Computed values

We ran PBEsol on scheelite-type KTcO₄ and found that its unit cell volume (Z = 4) is 402.6 Å³.

We ran MACE-MPA-0 (machine-learned potential) on Li2InGaS4 (space group I-4) and found that its unit cell volume is 352.0 Å³ and its number of atoms in the cell is 16.

When tetragonal LuCoPO (space group P4/nmm, no. 129) is calculated with PBEsol, the unit cell volume is 107.3 Å³, the number of formula units Z is 2 and the volume per atom is 13.41 Å³.

We ran r2SCAN+rVV10 on C12H8BrCuN2 (space group P-1) and found that its volume of the unit cell (Z = 2) is 548.2 Å³ and its volume per atom is 11.42 Å³.

When orthorhombic Pt₅Al (space group Cmmm, no. 65) is calculated with r2SCAN+SOC, the volume of the conventional unit cell (12 atoms) is 179.0 Å³ and the volume per atom is 14.91 Å³.

When tetragonal ordered AgCl₀.₅I₀.₅ (space group P4mm, no. 99) is calculated with PBE+D3(BJ), the unit-cell volume (4 atoms) is 100.8 Å³.

We ran LDA on trigonal RbAg₃Te₂ (space group P3̄m1, no. 164) and found that its volume of the unit cell is 192.9 Å³, its number of formula units Z is 1 and its volume per atom is 32.15 Å³.

When hexagonal CsHgBr₃ (space group P6₃mc, no. 186) is calculated with PET-OMat-S+D3(BJ) (machine-learned potential), the conventional cell volume is 354.9 Å³ and the number of atoms in the cell is 10.

When tetragonal KSrBi (space group P4/nmm, no. 129) is calculated with r2SCAN, the volume of the unit cell is 276.7 Å³ and the number of atoms in the cell is 6.

When cubic Rb₂ReBr₆ (space group Fm3̄m, no. 225) is calculated with PBEsol (remark: not the ground state), the volume of the unit cell is 1138 Å³ and the number of formula units Z is 4.

We ran r2SCAN on LiGa2AsS2 (space group I-4m2) and found that its unit cell volume is 250.7 Å³ and its number of atoms in the cell is 12.

When Rb8Pd3Sb8 (space group C2/m) is calculated with r2SCAN+rVV10, the volume of the unit cell (38 atoms) is 1379 Å³.